DFT results

Calculations on cubic MoCu3 (space group Pm-3m) (lattice parameters set to MoZn3 values) with DFT-r2SCAN yield a mean nearest-neighbour (NN) spacing of 2.705 angstrom and a mean bond length between the Cu site and its 12 nearest neighbours of 2.705 angstrom.
Calculations on monoclinic As2SeS2 (space group P2_1/c) with HSE06 + SOC yield an undoped Seebeck coefficient at 900 K of -395 uV/K.
With DFT-PBEsol, we obtain for CaPd2Sb (space group Pnma) a V/N of 20 Å³ per atom.
With r²SCAN+rVV10, we obtain for Ti2ZrSe2Te4 (space group P3m1) (+1.6% biaxial strain in the (0001) plane) an electronic density of states near the Fermi level (within about 0.2 eV) of 0.541 states/eV per atom, an energy relative to the unstrained structure of 4.994 meV per atom and an average in-plane normal stress (+ tensile, − compressive) of 1.775 GPa.
With DFT-r2SCAN, we obtain for monoclinic CuAu3Ge (space group P2_1/m) a maximum ρλ over the transport axes of 26.6 ×10⁻¹⁶ Ω m².
Calculations on orthorhombic Sr2ZrSe4 (space group Pbam) with r²SCAN+rVV10 (remark: has imaginary modes; without LO-TO splitting) yield a highest optical phonon frequency at Γ of 250 cm⁻¹.
With r²SCAN + SOC, we obtain for Mg2P2Se6 (space group R-3) a magnitude of the valence-band spin splitting of 0.00 meV, a linear-in-k valence-band spin-splitting parameter of 0.00 eV Å, a spin-orbit-induced spin splitting in the conduction band of 0.00 meV and a spin-splitting strength α in the conduction band of 0.00 eV Å.
With DFT-HSE06, we obtain for C8H12O4 (space group P-1) a calculated smallest valence-to-conduction band separation at the same k-point of 6.16 eV and a calculated band gap with SOC of 6.16 eV.
Calculations on BaPdS2 (space group Cmcm) with DFT-HSE06 yield a calculated band gap of 1.3 eV.
Calculations on monoclinic BaSn3S4 (space group Pm) with DFT-HSE06 yield a calculated band gap of 1.3 eV.
Calculations on hexagonal Hf3PdAl3Si2 (space group P-62m) with DFT-r2SCAN yield an absorptive part of the interband relative permittivity at 3 eV of 17 and an absorptive part of the interband relative permittivity at 5 eV of 11.
Calculations on orthorhombic YMg5Pt (space group Cmcm) with DFT-r2SCAN yield a spectral width of the hyperbolic regime of 0.00 eV and an avg. Im ε_inter for λ from 800 to 2500 nm of 59.